DFT results

r²SCAN gives the mercury cadmium telluride HgCd$_{2}$Te$_{3}$ (P3m1) a high-frequency dielectric constant ε$_{∞}$ (r2SCAN) of 9.84.

r²SCAN predicts that MgHgS2 (P-4m2) has a high-frequency dielectric constant ε$_{∞}$ (r2SCAN) of 5.62.

r²SCAN gives O$_{4}$SiZr (I4$_{1}$/amd) a high-frequency dielectric constant ε$_{∞}$ (r2SCAN) of 3.88. When it is measured, the electronic permittivity is 3.84 (zircon, above 10^12 Hz).

r²SCAN predicts that the calcium cadmium phosphide CaCd$_{2}$P$_{2}$ (P-3m1) has a high-frequency dielectric constant ε$_{∞}$ (r2SCAN) of 9.91.

r²SCAN predicts that Ge$_{2}$K$_{2}$O$_{6}$Zn (C222$_{1}$) has a high-frequency dielectric constant ε$_{∞}$ (r2SCAN) of 2.83.

r²SCAN predicts that low-temperature O$_{4}$Pb$_{3}$ has a high-frequency dielectric constant ε$_{∞}$ (r2SCAN) of 5.40.

r²SCAN predicts that TiV2O7 (Pa-3) has a high-frequency dielectric constant ε$_{∞}$ (r2SCAN) of 4.86.

r²SCAN predicts that delafossite CuGaO$_{2}$ has a high-frequency dielectric constant ε$_{∞}$ (r2SCAN) of 5.47.

r²SCAN gives AsGa$_{4}$P$_{3}$ (P-43m) a high-frequency dielectric constant ε$_{∞}$ (r2SCAN) of 9.82.

r²SCAN predicts that monoclinic C$_{2}$Ca-III has a high-frequency dielectric constant ε$_{∞}$ (r2SCAN) of 3.67.

r²SCAN gives AlAsO$_{6}$Si (P4$_{2}$nm) a high-frequency dielectric constant ε$_{∞}$ (r2SCAN) of 3.59.

r²SCAN gives SbSe$_{3}$Y (Pnma) a high-frequency dielectric constant ε$_{∞}$ (r2SCAN) of 10.86.